Task: estimate the r²SCAN result for the (1 1 0) In5AgMg4 surface (space group P4/mmm) (6.8 Å slab) (remark: doubtful).
Answer: N(E) within ~0.2 eV of EF 0.440 states/eV per atom

Q: What does DFT-LDA give for MnAgIn2Te4 (space group I-42m) (-3% biaxial strain in the (001) plane)?
A: The N(E) within ~0.2 eV of EF is 0.360 states/eV per atom, the electron spin polarization in an energy window around EF is -75.59 % and the maximum atom-resolved spin moment is 4.250 Bohr magnetons.

Task: estimate the HSEsol result for NiPtBa2Sb2 (space group P-6m2).
Answer: N(E) within ~0.2 eV of EF 0.584 states/eV per atom, electron spin polarization in an energy window around EF -29.38 % and maximum atom-resolved spin moment 0.090 Bohr magnetons

Task: estimate the HSE12 result for a (0001)-oriented film of Ni3Ta (about 13 Å thick, with cobalt in place of the outermost nickel) (remark: doubtful: the result may owe much to the strain of another method's geometry).
Answer: N(E) within ~0.2 eV of EF 0.228 states/eV per atom and electron spin polarization in an energy window around EF 6.43 %